Computed values

| crystal | symmetry | functional | vibrational entropy at 298 K by r2SCAN+U [J/(mol K)] | lowest phonon among the waves that double the cell (negative if imaginary) by r2SCAN+U [cm⁻¹] | ratio of the lowest phonon gap's upper edge to its lower (1 if there is no gap) by r2SCAN+U | highest phonon at Γ without the LO shift by r2SCAN+U [cm⁻¹] | most imaginary phonon (negative, or 0 if there is none) by r2SCAN+U [cm⁻¹] | lowest optical phonon at Γ (negative if imaginary) by r2SCAN+U [cm⁻¹] |
|---|---|---|---|---|---|---|---|---|
| Na2CrH2F8 | C2/m | harmonic phonons (r²SCAN+U, with PBEsol+U's Born charges) | 285 | 65 | 1.13 | 3202 | 0 | 83 |